{"compound": "monoclinic CuO", "space_group": "C2/c", "method": "r2SCANh", "total magnetic moment per formula unit [μB]": 0.00}